Simulation summary

Ba₂MgGa₂P₄ (space group C2/m), at 300 K; DFT-r2SCAN; lattice thermal conductivity κ_L in the a direction 1.3 W/(m·K); lattice thermal conductivity along [010] 2.6 W/(m·K); lattice thermal conductivity κ_l in the c direction 1.4 W/(m·K)
CuAlTe2 (space group I-42d); r2SCAN+rVV10; rms displacement of Cu along c at 298 K 0.125 Å; root mean square atomic displacement (Cu, ⊥ c, 298 K) 0.127 Å; rms displacement of Al along c at 298 K 0.104 Å; root mean square atomic displacement (Al, ⊥ c, 298 K) 0.106 Å; rms displacement of Te along c at 298 K 0.101 Å; root mean square atomic displacement (Te, ⊥ c, 298 K) 0.100 Å
PbTi₂O₆(110) slab (space group C2/m); r2SCAN+U; surface energy γ 0.89 J m⁻²
Tm₆Co₃₀P₁₉ (space group P6̄); DFT-r2SCAN; nearest-neighbour Co–P distance 2.10 Å; nearest-neighbour Tm–P distance 2.76 Å
Sc₂GeO₅ (space group C2/c); r2SCAN, harmonic; r2SCAN frequency of the lowest optical mode at Γ (negative values denote imaginary frequencies) 67 cm^-1; highest q = 0 phonon frequency from the analytic part of the r2SCAN dynamical matrix 855 cm^-1; lowest cell-doubling phonon frequency (r2SCAN, negative if imaginary) -17 cm^-1; softest unstable phonon frequency calculated with the r2SCAN functional (negative, or 0 if there is none) -17 cm^-1; ω_max (r2SCAN) 870 cm^-1
MnNiIrGa (space group I4̄m2); DFT-r2SCAN; calculated fundamental gap including spin–orbit effects 0.00 eV
HfAgSn (space group P6₃mc); DFT-PBEsol; electronic density of states near the Fermi level (within about 0.2 eV) 0.331 states/eV per atom; isotropic shear modulus μ (Hill approximation) 47.79 GPa; E_Hill 125.8 GPa; C11 190.2 GPa; C12 101.5 GPa; C13 78.11 GPa
cubic perovskite SrFeO₃; r2SCAN+U (remark: metallic, and in good metals electrons carry most of the heat); electronic thermal conductivity at room temperature from the Wiedemann–Franz law (PBEsol) 35 W/(m·K); Pugh's ratio B/G 1.61; compressional wave velocity 7.35 km s⁻¹; transverse elastic wave velocity v_t 4.29 km s⁻¹; mean sound velocity v_m 4.76 km s⁻¹; Debye temperature (Θ_D) 629 K; minimum lattice thermal conductivity κ_min 1.7 W/(m·K)